GaO₂Sn in R-3m, rhombohedral | r2SCAN meta-GGA | Ga 4s partial density of states at the Fermi level per eV per Ga atom 0.007 | Ga 4p partial density of states at the Fermi level per eV per Ga atom 0.005 | Sn 5s partial density of states at the Fermi level per eV per Sn atom 0.13 | Sn 5p partial density of states at the Fermi level per eV per Sn atom 0.19 | O 2p partial density of states at the Fermi level per eV per O atom 0.027
Mg₂RuY in Cmcm, orthorhombic | r2SCAN meta-GGA | Y 4d partial density of states at the Fermi level per eV per Y atom 0.77 | Ru 4d partial density of states at the Fermi level per eV per Ru atom 0.76
NbSc₂ in C2/m, monoclinic | r2SCAN meta-GGA | Sc 3d partial density of states at the Fermi level per eV per Sc atom 0.74 | Nb 4d partial density of states at the Fermi level per eV per Nb atom 0.73
SrIr in R-3m | r²SCAN+rVV10 | Sr 4d partial density of states at the Fermi level per eV per Sr atom 0.43 | Ir 5d partial density of states at the Fermi level per eV per Ir atom 0.78
IrLaPdSb₂ in P4/nmm, tetragonal | r2SCAN meta-GGA | La 5d partial density of states at the Fermi level per eV per La atom 0.44 | La 4f partial density of states at the Fermi level per eV per La atom 0.11 | Ir 5d partial density of states at the Fermi level per eV per Ir atom 0.29 | Pd 4d partial density of states at the Fermi level per eV per Pd atom 0.23 | Sb 5s partial density of states at the Fermi level per eV per Sb atom 0.038 | Sb 5p partial density of states at the Fermi level per eV per Sb atom 0.28
Mo₄Nb₃W in P4/mmm, tetragonal | r2SCAN meta-GGA | Nb 4d partial density of states at the Fermi level per eV per Nb atom 0.34 | W 5d partial density of states at the Fermi level per eV per W atom 0.31 | Mo 4d partial density of states at the Fermi level per eV per Mo atom 0.52
In₄La₃Ni₄ in Immm, orthorhombic | r2SCAN meta-GGA | La 5d partial density of states at the Fermi level per eV per La atom 0.69 | La 4f partial density of states at the Fermi level per eV per La atom 0.078 | Ni 3d partial density of states at the Fermi level per eV per Ni atom 0.36 | In 5s partial density of states at the Fermi level per eV per In atom 0.028 | In 5p partial density of states at the Fermi level per eV per In atom 0.41
Br₁₄Mn₃Rb₆ in P3, trigonal | r²SCAN+U+rVV10 | Mn 3d partial density of states at the Fermi level per eV per Mn atom 0.46 | Br 4p partial density of states at the Fermi level per eV per Br atom 0.34
IrAu4Zn5 in P4/mmm | r2SCAN meta-GGA | Ir 5d partial density of states at the Fermi level per eV per Ir atom 0.34 | Au 5d partial density of states at the Fermi level per eV per Au atom 0.058 | Zn 3d partial density of states at the Fermi level per eV per Zn atom 0.008
HgIr₂O₆Pd in Cmmm, orthorhombic | r2SCAN meta-GGA | Hg 5d partial density of states at the Fermi level per eV per Hg atom 0.032 | Pd 4d partial density of states at the Fermi level per eV per Pd atom 0.48 | Ir 5d partial density of states at the Fermi level per eV per Ir atom 1.26 | O 2p partial density of states at the Fermi level per eV per O atom 0.29
rock-salt tin monotelluride | r²SCAN+rVV10 | Sn 5s partial density of states at the Fermi level per eV per Sn atom 0.00 | Sn 5p partial density of states at the Fermi level per eV per Sn atom 0.003 | Te 5s partial density of states at the Fermi level per eV per Te atom 0.001 | Te 5p partial density of states at the Fermi level per eV per Te atom 0.00
Fe2Co3Ge in P-3m1 | r2SCAN meta-GGA | Fe 3d partial density of states at the Fermi level per eV per Fe atom 0.11 | Co 3d partial density of states at the Fermi level per eV per Co atom 0.095 | Ge 4s partial density of states at the Fermi level per eV per Ge atom 0.033 | Ge 4p partial density of states at the Fermi level per eV per Ge atom 0.22
Mo₃V in Fm-3m, cubic | r2SCAN meta-GGA | V 3d partial density of states at the Fermi level per eV per V atom 0.50 | Mo 4d partial density of states at the Fermi level per eV per Mo atom 0.38
MnRh₅S in P4/mmm, tetragonal | r2SCAN meta-GGA | Mn 3d partial density of states at the Fermi level per eV per Mn atom 0.51 | Rh 4d partial density of states at the Fermi level per eV per Rh atom 0.86 | S 3p partial density of states at the Fermi level per eV per S atom 0.16
Al₄Mo₂Yb in I4/mmm, tetragonal | r2SCAN meta-GGA | Yb 5d partial density of states at the Fermi level per eV per Yb atom 0.31 | Yb 4f partial density of states at the Fermi level per eV per Yb atom 3.39 | Mo 4d partial density of states at the Fermi level per eV per Mo atom 1.16 | Al 3p partial density of states at the Fermi level per eV per Al atom 0.15
Fe₁₂P₇Sc₂ in Pm, monoclinic | r2SCAN meta-GGA | Sc 3d partial density of states at the Fermi level per eV per Sc atom 0.31 | Fe 3d partial density of states at the Fermi level per eV per Fe atom 0.65 | P 3p partial density of states at the Fermi level per eV per P atom 0.11
BaPd₃S₄ in Pm-3n, cubic | r2SCAN meta-GGA | Ba 5d partial density of states at the Fermi level per eV per Ba atom 0.009 | Pd 4d partial density of states at the Fermi level per eV per Pd atom 0.12 | S 3p partial density of states at the Fermi level per eV per S atom 0.16
AuIn₂Pd₂ in P4/mbm, tetragonal | r2SCAN meta-GGA | Pd 4d partial density of states at the Fermi level per eV per Pd atom 0.18 | Au 5d partial density of states at the Fermi level per eV per Au atom 0.10 | In 5s partial density of states at the Fermi level per eV per In atom 0.075 | In 5p partial density of states at the Fermi level per eV per In atom 0.42
C₅Ca₄Ni₃ in C2/m, monoclinic | r2SCAN meta-GGA | Ca 3d partial density of states at the Fermi level per eV per Ca atom 0.18 | Ni 3d partial density of states at the Fermi level per eV per Ni atom 0.24 | C 2p partial density of states at the Fermi level per eV per C atom 0.12
ordered Ti₂In₂.₅Al₀.₅ in P4/m, tetragonal | r2SCAN meta-GGA | Ti 3d partial density of states at the Fermi level per eV per Ti atom 1.01 | In 5s partial density of states at the Fermi level per eV per In atom 0.026 | In 5p partial density of states at the Fermi level per eV per In atom 0.13 | Al 3p partial density of states at the Fermi level per eV per Al atom 0.12
AsBiSc₄Te₂ in P2/m, monoclinic | r2SCAN meta-GGA | Sc 3d partial density of states at the Fermi level per eV per Sc atom 0.93 | Bi 6s partial density of states at the Fermi level per eV per Bi atom 0.005 | Bi 6p partial density of states at the Fermi level per eV per Bi atom 0.081 | As 4s partial density of states at the Fermi level per eV per As atom 0.006 | As 4p partial density of states at the Fermi level per eV per As atom 0.047 | Te 5s partial density of states at the Fermi level per eV per Te atom 0.004
AsGe₃La₂Ni₄ in P4mm, tetragonal | r2SCAN meta-GGA | As 4p partial density of states at the Fermi level per eV per As atom 0.21
CuHfSi in Pnma, orthorhombic | r2SCAN meta-GGA | Hf 5d partial density of states at the Fermi level per eV per Hf atom 0.80 | Cu 3d partial density of states at the Fermi level per eV per Cu atom 0.11 | Si 3p partial density of states at the Fermi level per eV per Si atom 0.11
AlRu₂Y₆ in Immm, orthorhombic | r2SCAN meta-GGA | Y 4d partial density of states at the Fermi level per eV per Y atom 0.83 | Ru 4d partial density of states at the Fermi level per eV per Ru atom 0.59 | Al 3p partial density of states at the Fermi level per eV per Al atom 0.42